## GaZn$_2$Ag [R3m], +1.12% shear strain between [1-100] and [11-20]
N12 results
DOS within ~0.2 eV of E$_F$: 0.281 states/eV per atom
average band velocity magnitude at E$_F$: 10.07 10⁵ m/s
E$_{strained}$ − E$_{unstrained}$: 0.184 meV atom⁻¹
shearing stress: 0.248 GPa

## AlCu$_2$Ti [Fm-3m], +1.5% uniaxial strain along [110]
PBEsol results
DOS within ~0.2 eV of E$_F$: 0.426 states/eV per atom
average band velocity magnitude at E$_F$: 4.925 10⁵ m/s
E$_{strained}$ − E$_{unstrained}$: 1.365 meV atom⁻¹
σ (uniaxial, tension positive): 2.438 GPa

## ScZrY$_2$P$_2$ [Immm], +1.6% biaxial strain in the (001) plane, other dimensions held
WC results
DOS within ~0.2 eV of E$_F$: 1.173 states/eV per atom
E$_{strained}$ − E$_{unstrained}$: 7.950 meV atom⁻¹
mean in-plane stress σ$_∥$ (positive = tensile): 3.351 GPa

## L12 TaIr3 [Pm-3m], (311) surface, 7.0 Å film
PBEsol results
DOS within ~0.2 eV of E$_F$: 0.949 states/eV per atom

## gamma-TiAl [P4/mmm]
SCAN+rVV10 results
DOS within ~0.2 eV of E$_F$: 0.781 states/eV per atom
average band velocity magnitude at E$_F$: 4.099 10⁵ m/s

## Mo2V2C3 [R3m]
r2SCAN results
DOS within ~0.2 eV of E$_F$: 0.576 states/eV per atom

## Ga$_2$Co$_2$Y [I4/mmm]
HSEsol results
DOS within ~0.2 eV of E$_F$: 0.410 states/eV per atom

## CaNi4GeP2 [P4/mmm]
PBEsol results
DOS within ~0.2 eV of E$_F$: 0.597 states/eV per atom
Hill shear modulus: 59.11 GPa
Young's modulus (Voigt–Reuss–Hill average): 156.1 GPa
elastic stiffness coefficient c$_{11}$: 245.4 GPa
elastic stiffness coefficient c$_{12}$: 78.33 GPa
elastic stiffness coefficient c$_{13}$: 106.0 GPa

## Ir$_4$ZrMg$_3$ [Im-3m]
optB88-vdW results
DOS within ~0.2 eV of E$_F$: 0.313 states/eV per atom

## AgInSeTe [R-3m]
PBEsol results
DOS within ~0.2 eV of E$_F$: 0.264 states/eV per atom

## AlGaInSc [Pmmm]
AM05 results
DOS within ~0.2 eV of E$_F$: 0.427 states/eV per atom

## TaWMo4 [Cmmm]
AM05 results
DOS within ~0.2 eV of E$_F$: 0.485 states/eV per atom

## Al$_3$Ni$_4$Ta [P4/mmm]
r2SCAN results
DOS within ~0.2 eV of E$_F$: 0.632 states/eV per atom

## WNb$_3$ [Immm]
HSE06 results
DOS within ~0.2 eV of E$_F$: 0.829 states/eV per atom
average band velocity magnitude at E$_F$: 5.399 10⁵ m/s
Hill shear modulus: 32.56 GPa
Young's modulus (Voigt–Reuss–Hill average): 92.91 GPa
Poisson's ratio (Voigt–Reuss–Hill average): 0.427
polycrystalline P-wave velocity: 4.782 km s⁻¹

## GaCuIrTi [F-43m]
r2SCAN results
DOS within ~0.2 eV of E$_F$: 0.775 states/eV per atom
average band velocity magnitude at E$_F$: 3.073 10⁵ m/s
direction-averaged ω$_p$: 4.018 eV
product of resistivity and electron mean free path, averaged over directions: 10.59 10⁻¹⁶ Ω m²

## WSi$_3$C$_4$ [Amm2]
MGGAC results
DOS within ~0.2 eV of E$_F$: 0.265 states/eV per atom